Simulation summary

Compound; Space group; Functional; Wire-grid ER (365 nm) [dB]; Transmittance of the wire-grid polarizer at 365 nm [%]
ScZr3N4; Pm-3m; Meep, on r2SCAN; 3.8; 75